First-principles data

When trigonal InGeS₃ [P3̄1m, trigonal] is calculated with r2SCAN+rVV10, the cell volume V (Z = 2) is 228.6 Å³.
We ran DFT (r2SCAN) on monoclinic In₂Ti₂O₇ [C2/m, monoclinic] and found that its cell volume V (Z = 2) is 301.2 Å³.
When trigonal MgAu₂AgAl₂ [P3̄m1, trigonal] is calculated with PET-OMat-S (machine-learned potential), the cell volume V is 103.0 Å³ and the number of atoms in the cell is 6.
We ran MACE-MPA-0 (machine-learned potential) on NbVNi6 [Pmm2] and found that its cell volume V (8 atoms) is 95.15 Å³ and its volume per atom is 11.89 Å³.
When monoclinic TlScSiS₄ [P2₁/m, monoclinic] is calculated with DFT (r2SCAN), the cell volume V (Z = 2) is 329.8 Å³ and the volume per atom is 23.56 Å³.
When fcc In is calculated with RPBE, the cell volume V is 114.1 Å³, the number of atoms in the cell is 4 and the volume per atom is 28.52 Å³.
We ran hybrid DFT (HSE06) on Al4Ge3O12 [C2/m] and found that its cell volume V is 366.3 Å³ and its number of formula units Z is 2.
When K3NiPd2O6 [C2/m] is calculated with r2SCAN+U, the cell volume V (24 atoms) is 307.2 Å³.
When tetragonal Nb₇Pt [P4/mmm, tetragonal] is calculated with MACE-MPA-0 (machine-learned potential), the cell volume V is 142.6 Å³, the number of atoms in the cell is 8 and the volume per atom is 17.83 Å³.
When Hf3Co2Ti2Si5 [Pmm2] is calculated with DFT (PBEsol), the cell volume V (12 atoms) is 202.2 Å³.
When triclinic Cu₂Mo₂O₇ [P1̄, triclinic] is calculated with DFT (r2SCAN), the cell volume V is 268.8 Å³ and the number of formula units Z is 2.
When rhombohedral Co₃Ni₂Si₁₀ [R3̄m, rhombohedral] is calculated with DFT-LDA, the cell volume V (hexagonal axes, 45 atoms) is 559.0 Å³.
We ran PET-OMat-S (machine-learned potential) on monoclinic ordered Hf₀.₅Ti₁.₅Si₀.₂₅Ge₀.₇₅ [C2, monoclinic] and found that its cell volume V is 408.8 Å³, its number of atoms in the cell is 24 and its volume per atom is 17.03 Å³.
When tetragonal CsKAg₄Te₂Se [P4/nmm, tetragonal] is calculated with r2SCAN+rVV10, the cell volume V (Z = 2) is 505.8 Å³.
We ran DFT-LDA on Ga8P5As3 [Pm] and found that its cell volume V is 329.5 Å³ and its number of atoms in the cell is 16.
We ran DFT (r2SCAN) on triclinic AgCuF₅ [P1̄, triclinic] and found that its cell volume V (7 atoms) is 92.40 Å³.
We ran DFT (r2SCAN) on B2 ScZn [Pm-3m] and found that its cell volume V (2 atoms) is 36.94 Å³.
We ran DFT (PBEsol) on tetragonal ZrZnBi [I4/mmm, tetragonal] and found that its cell volume V is 263.9 Å³, its number of atoms in the cell is 12 and its volume per atom is 21.99 Å³.
When rhombohedral ordered In₀.₅Sc₀.₅N [R3m, rhombohedral] is calculated with DFT (r2SCAN), the cell volume V (hexagonal axes, 12 atoms) is 180.8 Å³.
We ran DFT (r2SCAN) on orthorhombic Ca₃Rh₂In₂ [Pbcm, orthorhombic] and found that its cell volume V is 684.3 Å³, its number of formula units Z is 4 and its volume per atom is 24.44 Å³.
When tetragonal LaAuGa [I4₁md, tetragonal] is calculated with DFT (r2SCAN), the cell volume V is 295.0 Å³, the number of atoms in the cell is 12 and the volume per atom is 24.58 Å³.
When B1 LiCl is calculated with PBE+D3, the cell volume V (8 atoms) is 130.9 Å³.
When orthorhombic Cs₂NaScAs₂ [Ibam, orthorhombic] is calculated with DFT (PBE), the cell volume V is 825.1 Å³, the number of formula units Z is 4 and the volume per atom is 34.38 Å³.
We ran r2SCAN+rVV10 on orthorhombic NbO₂Br [Pnma, orthorhombic] and found that its cell volume V is 276.8 Å³ and its number of formula units Z is 4.
We ran DFT (PBEsol) on wurtzite GaAs and found that its cell volume V (Z = 2) is 90.77 Å³.
We ran hybrid DFT (HSE06) on monoclinic La₂ZnNiO₆ [P2₁/c, monoclinic] and found that its cell volume V is 230.4 Å³ and its number of atoms in the cell is 20.
When rhombohedral NaP₃ [R3̄m, rhombohedral] is calculated with DFT-LDA, the cell volume V (hexagonal axes, 12 atoms) is 343.5 Å³ and the volume per atom is 28.62 Å³.
When monoclinic BaIn₄Sb₂ [C2/m, monoclinic] is calculated with PET-OMAD-S (machine-learned potential), the cell volume V is 419.0 Å³ and the number of atoms in the cell is 14.
We ran r2SCAN+D3(BJ)-ATM on SrGa2O4 [Pnma] and found that its cell volume V is 305.6 Å³ and its number of atoms in the cell is 28.
We ran PET-MAD-S 1.6 (machine-learned potential) on monoclinic Tl₄CdHgSe₄ [P2/m, monoclinic] and found that its cell volume V is 309.2 Å³ and its number of formula units Z is 1.
When rhombohedral ReFePt₄Ga₂ [R3̄m, rhombohedral] is calculated with DFT (PBEsol) (remark: doubtful), the cell volume V (hexagonal axes) is 350.1 Å³, the number of formula units Z is 3 and the volume per atom is 14.59 Å³.
We ran r2SCAN+SOC on rhombohedral GeSi₃C₃Sn [R3m, rhombohedral] and found that its cell volume V (hexagonal axes) is 336.7 Å³ and its number of formula units Z is 3.